First-principles data

Li2MnP2O7 (P21/c) / r²SCAN+U and HSE06 / static dielectric constant ε$_0$: 7.0
Ag-In-Ga compound Ag$_8$InGa$_2$ (C2/m) / r²SCAN / mean atomic volume: 17.4 A^3/atom